Calculated properties

Ir(111) on MoO3(100) (molybdite structure) by r2SCAN+rVV10 with HSE06 band edges -> electron barrier height 0.41 eV